Computed values

r²SCAN predicts that GeNb₂O₆ in R3 (remark: signs depend on the cell's orientation) has a Pockels coefficient (r22) of 7.28 pm/V, a Pockels coefficient (r51) of -4.68 pm/V, a Pockels coefficient (r33) of 2.26 pm/V, a Pockels coefficient (r11) of -0.96 pm/V, a Pockels coefficient (r41) of 0.53 pm/V and a Pockels coefficient (r13) of -0.21 pm/V.

HSE06 predicts that barium chromium selenide (Ba₃Cr₂Se₆) in R-3c has a calculated band gap of 1.66 eV.

r²SCAN gives thallium silver molybdenum oxide (Tl₃AgMo₂O₈) in P-3m1 an electron density of states mass of 2.8 m_e, an effective density of conduction states at 300 K of 1.2e+20 per cm³, a distance to the next conduction band of 0.12 eV, a hole mass of 11 m_e, a hole density of states mass of 12 m_e and an effective density of valence states at 300 K of 1e+21 per cm³.

r²SCAN predicts that intermetallic SrMg₉Pt₂ in I4₁/amd has a resistivity times mean free path along worst axis of 22.2 ×10⁻¹⁶ Ω m².

WC predicts that intermetallic AgZn₅ in Cmmm has a density of states within about 0.2 eV of the Fermi level of 0.295 states/eV per atom.

r2SCAN+rVV10 predicts that potassium indium plutonium chloride (KIn₂PuCl₆) in R3 has an energy above hull of 71 meV/atom, a cohesive energy of 3.60 eV/atom, a density of 3.83 g/cm³ and a formation energy with spin-orbit coupling of -1.810 eV/atom.

r²SCAN gives Ti2W in P-3m1 a density of 9.47 g/cm³, an energy above competing phases of 46 meV/atom, a cohesive energy of 5.77 eV/atom and a states at Fermi level of 1.02 per eV per atom.

HSE06 predicts that zinc tantalum niobium oxide (ZnTaNbO₆) in P2₁2₁2 has a calculated least direct gap of 5.27 eV, a calculated band gap with spin-orbit coupling of 5.21 eV, a density of 7.04 g/cm³ and an energy above competing phases of 2 meV/atom.

r2SCAN+rVV10 with HSE06 band edges gives Se on In's site in LiInSe2 in Pna21 (in the growth that favours it most) a formation energy with Fermi level in mid gap of 1.61 eV.

r2SCAN+U predicts that the (10-10) face of gaspéite (nickelous carbonate) (terminated by O over NiCO, from the bulk band edges) has a surface ionization energy of 7.36 eV.

r2SCAN+rVV10 predicts that a-Si₀.₇₉B₀.₁₁Li₀.₁Ox (remark: a learned potential made the glass) has a longitudinal speed of sound of 5.58 km/s and a transverse speed of sound of 3.47 km/s.

LDA predicts that intermetallic Hf₃Nb₃Ru₄Ir₂ in P4/mmm (remark: doubtful: it includes the strain energy of another functional's geometry) has a formation energy of -0.48 eV per atom.

r²SCAN predicts that intermetallic YZrIn₆ in P4/mmm has an elastic constant (C11) of 105 GPa, an elastic constant (C12) of 52.2 GPa, an elastic constant (C13) of 52.1 GPa, an elastic constant (C33) of 105 GPa, an elastic constant (C44) of 24.3 GPa and an elastic constant (C66) of 23.0 GPa.

r²SCAN gives K₂WO₂F₄ in C2/m a field gradient Vzz (O) of -5.78 ×10²¹ V/m², a field gradient's asymmetry (O) of 0.01, a quadrupole coupling size (O) of 3.58 MHz, a highest NQR line (O) of 1.07 MHz, a field gradient Vzz (F) of -7.89 ×10²¹ V/m² and a field gradient's asymmetry (F) of 0.93.

Boltzmann equation in r2SCAN predicts that cadmium tungsten nitride (CdWN₂) in P6₃/mmc (remark: without scattering by electrons; metallic, and in good metals electrons carry most of the heat; the lattice part leaves out scattering by electrons, so may be too high) has a ratio of the best direction's lattice thermal conductivity to the worst's at 300 K by the Boltzmann equation in r2SCAN of 2.79, a lattice thermal conductivity in its worst direction at 300 K by the Boltzmann equation in r2SCAN of 22.72 W/(m K), a mean lattice thermal conductivity at 300 K by the Boltzmann equation in r2SCAN of 49.83 W/(m K) and a mean lattice thermal conductivity in r2SCAN at 300 K in grains of 50 nm of 19.4 W/(m K).

r2SCAN+rVV10 predicts that monoclinic MoO₂(010) on MoP(0001) has a work of separation of 3.56 J/m², a shortest distance across of 1.95 Å and a contact potential of 1.89 eV.

LDA predicts that intermetallic Sc₃Pt₂Al in Immm has a volume of 18.0 Å³ per atom.

r²SCAN gives Pd₉Ge₂Bi in P4/mmm a width of hyperbolic range of 0.00 eV and a mean interband ε2 from 800 to 2500 nm of 35.

r2SCAN shifted to the HSE06 gap with spin–orbit coupling gives TlLaI in P-3m1 a calculated onset above band gap of 0.54 eV, an onset of direct absorption at 10 per μm of 1.40 eV, a direct absorption at 589 nm of 35 per μm and an efficiency of an ideal solar cell 0.5 μm thick by direct absorption of 7.4 %.

r2SCAN with HSE06 band edges predicts that the point defect V_Ru in RuSi₄P₄ in P1 has a zero phonon line (hole capture at charge -1) of 1.34 eV, a relaxation energy (hole capture at charge -1) of 0.15 eV, a mean phonon energy (hole capture at charge -1) of 33 meV, a lower bound on the Huang Rhys factor (hole capture at charge -1) of 4.6, a classical barrier to nonradiative capture (hole capture at charge -1) of 2.35 eV and an emission peak if radiative (hole capture at charge -1) of 1.19 eV.

r²SCAN gives In₄Sb₃Se in I-42m a plasma energy of 2.9 eV, a root mean square Fermi speed of 0.66 ×10⁶ m/s, a states of both spins at Fermi level of 0.26 per eV per atom, an electron phonon coupling lambda of 0.45, a transport electron phonon coupling of 0.47 and a phonon energy below which half of the transport coupling lies of 5.0 meV.

r2SCAN+rVV10 predicts that P-3m1 PdTe2(0001) on Pbcm PbO(100) has a shortest distance across of 3.69 Å and an interface dipole of 0.61 eV.

r2SCAN+rVV10 predicts that Cm₂SnI₂ in P-3m1 has a volume of 36.9 Å³ per atom.

r2SCAN+U gives Fe₃(PO₄)₂·4H₂O in P2₁/c a Neel temperature of 11 K, a mean field temperature of 20 K, a Curie Weiss temperature of -6.0 K, a magnon bandwidth of 4.3 meV and a fastest magnon speed of 0.77 km/s. Measurements on it find a Néel temperature of 15.3 K.

r²SCAN gives intermetallic La₂IrCuSn₄ in Amm2 a volume of 24.8 Å³ per atom.

HSE06 gives calcium copper phosphide (CaCu₄P₂) in R-3m (remark: doubtful: it includes the strain energy of another functional's geometry) a formation energy of -0.49 eV per atom.

r²SCAN gives silver copper scandium fluoride (AgCuScF₆) in C2/c a hole mass (at 12° from [10−1]) of 8.6 m_e, a hole mass (along b) of 26 m_e and a hole mass (at 20° from [101]) of 29 m_e.

PBEsol gives intermetallic TaV₂Mn in Immm a transverse speed of sound in a polycrystal of 2.764 km/s and an elastic Debye temperature of 388.9 K.

r²SCAN gives the (001) face of L10 VPt (terminated by half a layer of Pt over V) a surface energy of 2.54 J/m².

r2SCAN+rVV10 with HSE06 band edges gives the point defect Seᵢ in ordered MgTe₀.₅Se₀.₅ in P3m1 an emission width at 300 K (electron capture at charge -1) of 0.53 eV.

HSE06 predicts that Heusler TaRu₂Al in Fm-3m has a volume of 14.4 Å³ per atom.

PBEsol predicts that La₃Bi₆SbAs₂ in C2/m (biaxially strained by -0.5% in the (010) plane) has a lowest optical phonon at the zone centre (negative if imaginary) of 26.06 cm⁻¹.